formula	space group	system	functional	remark	result	measured
SrSnO3/Sr0.5Pb0.5HfO3 on PrScO3(001)	-	-	a dielectric-dependent hybrid + spin-orbit coupling	this method failed a lab check: barrier for electrons	electron barrier from the first layer into the second 1.270 eV	-
rhombohedral YNi3	R-3m, no. 166	-	r2SCAN	-	resistivity times mean free path along worst axis 20.7 ×10⁻¹⁶ Ω m²; spin polarisation of current 6 %	-
MgRh8	I4/mmm	-	r2SCAN	-	states at the Fermi level 1.35 per eV per atom	-
K2HgSnSe4	I-42m	-	HSE06	-	theoretical band gap 2.4 eV	K2HgSnSe4 (tetragonal): band gap 2.01 eV
rhombohedral Y2(CN2)3	R-3c, no. 167	Hf at the Y position, in equilibrium with the host's decomposition products	r²SCAN with HSE06 band edges	-	formation energy with Fermi level in mid gap 1.22 eV	-
orthorhombic VMnAlB2	Amm2, no. 38	-	r²SCAN + spin-orbit coupling	-	orbital moments (spins along a, V) -0.001 μB	-
triclinic Mg11Ga18S36	P1, no. 1	-	HSE06	-	volume 24 Å³ per atom	-
monoclinic GaMo2O6	Pc, no. 7	-	r²SCAN+U	-	volume 11 Å³ per atom	-
orthorhombic Y2ZnS4	Pnma, no. 62	N at the S position, Wyckoff 4c, x = 0.41, y = 0.25, z = 0.27	r²SCAN with HSE06 band edges	-	transition level above valence band (0/-1) 0.38 eV; transition level below conduction band (0/-1) 3.00 eV	-
tetragonal Mo3GeSi5	I4mm, no. 107	ε_biax = -1% in the (110) plane	PET-OMAD-S (machine-learned potential)	-	volume 13 Å³ per atom	-
tetragonal Fe4Ni5	I4/mmm, no. 139	-	r2SCAN	-	site moments (Fe) 3.04 μB	-
trigonal Ba3AgSb2O9	P-3m1, no. 164	-	HSE06	-	sizes of the largest moments within atomic spheres (Ag) 0.48 μB	-
monoclinic NaLaMgTeO6	P21, no. 4	-	r2SCAN	-	energy of formation -2.4 eV per atom	-
Y2GaSe	Cmcm	-	r2SCAN	-	energy of formation -1.4 eV per atom	-
monoclinic ScCu2Au8	C2/m, no. 12	-	r2SCAN	-	energy of formation -0.3 eV per atom	-
tetragonal MgAs2	I4122, no. 98	-	r²SCAN+rVV10	-	density 4.04 g/cm³; energy above competing phases 48 meV/atom; cohesive energy 3.06 eV/atom	-
hexagonal Gd3CuSiS7	P63, no. 173	calculated at 600 K	r2SCAN	-	lattice thermal conductivity 1.2 W/(m K); isotopically pure lattice thermal conductivity 1.2 W/(m K); lattice thermal conductivity in 100 nm grains 0.97 W/(m K); lattice thermal diffusivity 0.61 mm²/s; isochoric heat capacity 1.96 MJ/(m³ K); heat capacity weighted anharmonic linewidth percent of frequency 3.8	-
orthorhombic CaAg2SiTe4	I222, no. 23	-	HSE06	-	theoretical band gap 0.0 eV	-
tetragonal MnPdN2	I-42d, no. 122	-2.4% uniaxial strain parallel to [100]	v2-sregTM	-	density of states within about 0.2 eV of the Fermi level 0.755 states/eV per atom	-
monoclinic Cd3O2S	Cc, no. 9	vacant Cd site, under growth conditions most conducive to the defect, on the 4a site at (0.06, 0.23, 0.51)	r²SCAN with HSE06 band edges	further charges may be stable	formation energy with Fermi level in mid gap 0.51 eV	-
Sr3Mn2TiO9	P-3m1	-	r²SCAN+U	-	electron density of states mass 4.2 m_e; effective density of conduction states at 300 K 2.2e+20 per cm³; distance to the next conduction band of its spin 0.00 eV; hole mass 1.9 m_e; hole density of states mass 4.7 m_e; effective density of valence states at 300 K 2.5e+20 per cm³	-
tetragonal CaPdAuAg	I-4m2, no. 119	Cd at the Au position, on 1 of 8 sublattice sites	PBEsol	-	density of states within about 0.4 eV of the Fermi level 0.283 states/eV per atom	-
rhombohedral SrLaFe2O6	R32, no. 155	-	r²SCAN+U	-	mean interband ε2 from 800 to 2500 nm 3.2	-
Cu2ZnGeTe4(001) [I-4]/barium titanate (210) [P4mm]	-	-	r²SCAN+rVV10	-	work of separation 1.28 J/m²; shortest distance across 1.79 Å; interface dipole 2.62 eV	-
Mg2HgSe3	Cmc21	-	G0W0@r²SCAN (with r²SCAN's spin-orbit coupling added)	-	theoretical least direct gap by G0W0 with spin-orbit coupling 2.71 eV; theoretical excess of the least direct gap over the band gap by G0W0 with spin-orbit coupling 0.00 eV	-
cubic ordered Zr0.5Ti0.5Zn	Fm-3m, no. 225	-	r2SCAN	-	shear modulus 53 GPa; Young's modulus 137 GPa	-
tetragonal Ag8Al	I4/mmm, no. 139	-	PBEsol	-	lowest optical phonon at the zone centre (negative if imaginary) 83.21 cm⁻¹	-
Ca2MoO5	C2	-	r2SCAN	-	density 3.54 g/cm³; energy above competing phases 71 meV/atom; cohesive energy 5.79 eV/atom	-
tetragonal Sr2Ir4GaGe3	P-4m2, no. 115	-	r2SCAN	-	width of hyperbolic range 0.00 eV; mean interband ε2 from 800 to 2500 nm 36	-
monoclinic Ba2Bi2O2Te3	C2/m, no. 12	-	r²SCANh	-	electronic permittivity 9.70; lowest optical vibration at Γ 47 cm⁻¹; highest vibration at Γ, with the longitudinal shift 543 cm⁻¹	-
tetragonal Au8Ag	I4/mmm, no. 139	-0.5% uniaxial strain parallel to [110]	EAM (force field)	-	energy relative to the unstrained cell 0.096 meV/atom; uniaxial stress, positive in tension -0.347 GPa	-
stannite Cu2HgSiTe4	I-42m	Te vacancy, in the growth that favours it most	r²SCAN+rVV10 with HSE06 band edges	-	formation energy with Fermi level at valence band top (charge -2) 3.21 eV	-